First-principles data

compound  symmetry  functional  remark  result
LiLuGeO4  I-4  r2SCAN  -  unit-cell volume 155.4 Å³; number of atoms in the cell 14
MnSiN2  P63/mmc  HISS  not the ground state  unit-cell volume 78.71 Å³; number of formula units Z 2
CrMoN2  P63/mmc  r2SCAN  -  unit-cell volume 72.09 Å³; number of atoms in the cell 8
AuF2  Cmce  r²SCAN+D3(BJ)  -  unit-cell volume (Z = 4) 182.2 Å³
AlN  R3m  PBEsol  -  unit-cell volume (hexagonal axes) 314.4 Å³; number of atoms in the cell 30
Ti5S8  C2/m  GFN1-xTB (tight binding)  doubtful: it relaxed to a cell whose proportions differ from the given one's by over 8%  unit-cell volume (Z = 2) 460.7 Å³
La2CoIr3  R-3m  r2SCAN  -  unit-cell volume (hexagonal axes) 328.3 Å³; number of atoms in the cell 18; volume per atom 18.24 Å³
Zr3Ni  Pm-3n  r2SCAN  -  unit-cell volume 155.9 Å³; number of formula units Z 2; volume per atom 19.49 Å³
La2ZrS5  Pnma  r²SCAN+D4  -  unit-cell volume 702.4 Å³; number of formula units Z 4
Sc2Co2MnCuGe4  C222  MACE-MPA-0 (machine-learned potential)  -  unit-cell volume (20 atoms) 307.0 Å³
TiO(OH)  Pnma  r²SCAN+U  -  unit-cell volume 148.8 Å³; number of formula units Z 4; volume per atom 9.300 Å³
K3CuMnO4  Cmcm  PBE+U  -  unit-cell volume 645.5 Å³; number of formula units Z 4
CdZn3S3Te  Cm  Stillinger-Weber (force field)  -  unit-cell volume 369.9 Å³; number of formula units Z 2; volume per atom 23.12 Å³
In3Al2P4As  Imm2  PBEsol  -  unit-cell volume (20 atoms) 475.0 Å³
Ba2VO4  I4/mmm  r²SCAN+U  -  unit-cell volume (Z = 2) 212.7 Å³
Na2Mg2AsSb  P4mm  PBEsol  -  unit-cell volume 149.4 Å³; number of formula units Z 1; volume per atom 24.90 Å³
Cs2SnP2Se6  P21/c  optB86b-vdW  -  unit-cell volume (Z = 4) 1432 Å³
GaAs  -  bond-order (force field)  -  unit-cell volume 181.7 Å³; number of formula units Z 4
CuGeO2  P4/nmm  LDA  -  unit-cell volume 97.18 Å³; number of atoms in the cell 8
Ga3P2As  P3m1  WC  -  unit-cell volume (Z = 1) 128.2 Å³
orthorhombic tridymite (SiO2)  C2221  PBE  -  unit-cell volume (Z = 8) 377.4 Å³; volume per atom 15.72 Å³
K2CdF2I2  P4/mmm  rev-vdW-DF2  -  unit-cell volume (Z = 1) 213.6 Å³
PbBrCl  P21/m  r2SCAN  -  unit-cell volume (Z = 2) 189.9 Å³; volume per atom 31.65 Å³
Ca7TeBr12  R-3  r²SCAN+rVV10  -  unit-cell volume (hexagonal axes) 2028 Å³; number of atoms in the cell 60